DFT results

r²SCAN gives Pd2AuGa in Fmmm a volume of the conventional unit cell of 491.2 Å³, a number of formula units Z of 8 and a volume per atom of 15.35 Å³.
SevenNet-0 (machine-learned potential) gives V3W in Fm-3m a unit cell volume (16 atoms) of 226.2 Å³ and a volume per atom of 14.14 Å³.
r2SCAN+rVV10 predicts that In2SbTe in P4/mmm has a cell volume V of 114.0 Å³, a number of atoms in the cell of 4 and a volume per atom of 28.51 Å³.
r2SCANh gives MgPdTeO6 in P312 a volume of the conventional unit cell (9 atoms) of 99.90 Å³.
PET-OMAD-S (machine-learned potential) gives TaSi2 in I4/mmm a volume of the conventional unit cell of 86.45 Å³ and a number of formula units Z of 2.
r²SCAN gives ScHfCoNi in F-43m a unit cell volume (16 atoms) of 252.5 Å³.
r²SCAN predicts that MoSi2-type Au2Al has a unit cell volume of 98.27 Å³, a number of atoms in the cell of 6 and a volume per atom of 16.38 Å³.
HSEsol predicts that NaSrHgBi in F-43m has a volume of the conventional unit cell of 476.3 Å³ and a number of atoms in the cell of 16.
r²SCAN predicts that Cu5Sn in R32 has a volume of the unit cell (hexagonal axes) of 236.5 Å³ and a number of atoms in the cell of 18.
r2SCAN+U+rVV10 predicts that LiTl2VBr6 in P-1 has a unit cell volume (10 atoms) of 282.4 Å³ and a volume per atom of 28.24 Å³.
r2SCAN+rVV10 predicts that KPrTe2 in R-3m has a unit cell volume (hexagonal axes, 12 atoms) of 449.0 Å³.
r²SCAN gives GdPd4In3 in Im-3m a unit cell volume of 297.9 Å³ and a number of formula units Z of 2.
r²SCAN gives PaPtP in P6_3/mmc a volume of the unit cell of 114.7 Å³ and a number of atoms in the cell of 6.
PBEsol gives Mn2Rh3Au3 in P-4m2 a unit cell volume (Z = 1) of 117.5 Å³.
LDA predicts that Na3As-type sodium phosphide has a cell volume (Z = 2) of 174.8 Å³.
PBE predicts that KBa3Cr8As8 in P-1 has a cell volume (Z = 1) of 429.0 Å³.
rev-vdW-DF2 predicts that Ge2Si in P3m1 has a volume of the unit cell of 135.8 Å³ and a number of formula units Z of 2.
r2SCAN+rVV10 predicts that Y2S3 in Ia-3 has a unit cell volume of 2029 Å³ and a number of formula units Z of 16.
HSE06 predicts that K3RbCd2Cl4Br4 in Amm2 has a unit cell volume of 920.8 Å³, a number of formula units Z of 2 and a volume per atom of 32.89 Å³.
r²SCAN gives Rh8FeCo in Cmmm a unit cell volume of 269.0 Å³, a number of formula units Z of 2 and a volume per atom of 13.45 Å³.
r²SCAN predicts that Hf3Ta2Ga4 in P63/mcm has a unit cell volume (18 atoms) of 316.1 Å³.
PBEsol predicts that KIBr in C2/m has a unit cell volume (Z = 4) of 540.3 Å³ and a volume per atom of 45.03 Å³.
WC predicts that Pt2CuGa in P4/mmm has a conventional cell volume (4 atoms) of 55.99 Å³.
r2SCAN+U gives Sr2NiF8 in C2/m a unit cell volume (Z = 2) of 319.9 Å³.